Computed values

At the PBEsol level, Rb2CaCl2I2 (I4/mmm) (+2% biaxial strain in the (001) plane, other dimensions held) shows a strain energy Es of 4.453 meV/atom and an average in-plane stress (σxx + σyy)/2 (tensile > 0) of 0.908 GPa.
According to MACE-MPA-0 (machine-learned potential), Mn3Co4Al (Cmmm) (+2.25% biaxial strain in the (001) plane) has a strain energy Es of 10.07 meV/atom and an average in-plane stress (σxx + σyy)/2 (tensile > 0) of 6.039 GPa.
At the PET-OMat-S (machine-learned potential) level, Ga3AlN2As2 (Pm) (+2% biaxial strain in the (001) plane, other dimensions held) shows a strain energy Es of 8.026 meV/atom and an average in-plane stress (σxx + σyy)/2 (tensile > 0) of 3.707 GPa.
According to MACE-MPA-0 (machine-learned potential), hexagonal WSi2 (P6222) (+1% uniaxial strain along [1-100]) has a strain energy Es of 1.923 meV/atom and a σ_uniaxial (tensile > 0) of 4.549 GPa.
At the PET-MAD-S 1.6 (machine-learned potential) level, Ti4Ta4CrMo (P-1) (-1.2% biaxial strain in the (001) plane) shows a strain energy Es of 3.191 meV/atom and an average in-plane stress (σxx + σyy)/2 (tensile > 0) of -2.586 GPa.
At the PET-MAD-S 1.6 (machine-learned potential) level, SrPd2In (Pmma) (-1% biaxial strain in the (001) plane) shows a strain energy Es of 1.649 meV/atom and an average in-plane stress (σxx + σyy)/2 (tensile > 0) of -1.174 GPa.
At the MACE-MPA-0 (machine-learned potential) level, Rh5Ge (C2/m) (+3% biaxial strain in the (001) plane) shows a strain energy Es of 30.00 meV/atom and an average in-plane stress (σxx + σyy)/2 (tensile > 0) of 10.38 GPa.
According to PBEsol, Ba2OTe (P4/nmm) (+3% shear strain between [001] and [100]) has a strain energy Es of 0.901 meV/atom and a shear stress τ of 0.311 GPa.
According to PBEsol, KLaTi2O6 (C2/m) (-1% uniaxial strain along [010]) has a strain energy Es of 0.789 meV/atom and a σ_uniaxial (tensile > 0) of -1.522 GPa.
According to PET-OMat-S (machine-learned potential), ordered Pd5Se0.5S3.5 (P1) (+1% uniaxial strain along [010]) has a strain energy Es of 0.341 meV/atom and a σ_uniaxial (tensile > 0) of 0.664 GPa.
At the PBEsol+D3 level, zinc oxide (ZnO) (F-43m) (+4.5% uniaxial strain along [001], other dimensions held) shows a strain energy Es of 11.50 meV/atom and a σ_uniaxial (tensile > 0) of 7.186 GPa.
According to rVV10, Bi3SbS4Br4 (P1) (-1.2% biaxial strain in the (100) plane) has a strain energy Es of 1.365 meV/atom and an average in-plane stress (σxx + σyy)/2 (tensile > 0) of -0.654 GPa.
At the PET-MAD-S 1.6+D3(BJ) (machine-learned potential) level, ScInGa2N4 (P2/m) (+3% uniaxial strain along [001]) shows a strain energy Es of 8.756 meV/atom and a σ_uniaxial (tensile > 0) of 8.495 GPa.
At the r²SCAN-L level, PtIn2 (Fm-3m) (+2.4% biaxial strain in the (111) plane) (remark: doubtful) shows a strain energy Es of 7.468 meV/atom.
According to BLYP+D3(BJ), PNO2F6 (C2/m) (+2% biaxial strain in the (001) plane) has a strain energy Es of 1.855 meV/atom and an average in-plane stress (σxx + σyy)/2 (tensile > 0) of 1.169 GPa.
At the PET-OMat-S (machine-learned potential) level, Ruddlesden-Popper barium orthostannate (+0.8% biaxial strain in the (001) plane) shows a strain energy Es of 1.124 meV/atom and an average in-plane stress (σxx + σyy)/2 (tensile > 0) of 1.305 GPa.
According to MS0, NiAs-type magnesium selenide (P6_3/mmc) (-1.5% biaxial strain in the (0001) plane) has a strain energy Es of 4.839 meV/atom and an average in-plane stress (σxx + σyy)/2 (tensile > 0) of -2.485 GPa.
According to PET-MAD-S 1.6 (machine-learned potential), YPb2 (Cmcm) (-0.75% biaxial strain in the (100) plane) has a strain energy Es of 0.734 meV/atom and an average in-plane stress (σxx + σyy)/2 (tensile > 0) of -0.556 GPa.
According to EAM (force field), PdNiAu6 (I4/mmm) (+2% biaxial strain in the (001) plane) has a strain energy Es of 3.133 meV/atom and an average in-plane stress (σxx + σyy)/2 (tensile > 0) of 1.442 GPa.
According to PET-OMat-S (machine-learned potential), PtCu (C2) (-3.6% biaxial strain in the (100) plane) has a strain energy Es of 42.63 meV/atom and an average in-plane stress (σxx + σyy)/2 (tensile > 0) of -14.93 GPa.
According to LDA, ordered Ge0.25Si0.75 (P-6m2) (-1% biaxial strain in the (0001) plane) has a strain energy Es of 2.891 meV/atom and an average in-plane stress (σxx + σyy)/2 (tensile > 0) of -2.304 GPa.
According to r2SCAN, cesium hexafluoroaurate (CsAuF6) (R-3m) (-0.5% biaxial strain in the (0001) plane) has a strain energy Es of 0.122 meV/atom and an average in-plane stress (σxx + σyy)/2 (tensile > 0) of -0.214 GPa.
According to r2SCAN, ordered In0.5Ga0.5P (P3m1) (-1.5% biaxial strain in the (0001) plane) has a strain energy Es of 5.896 meV/atom and an average in-plane stress (σxx + σyy)/2 (tensile > 0) of -2.704 GPa.
According to r2SCAN, K2SnHfSe4 (P2/m) (+3.38% shear strain between [100] and [010]) has a strain energy Es of 3.186 meV/atom and a shear stress τ of 1.069 GPa.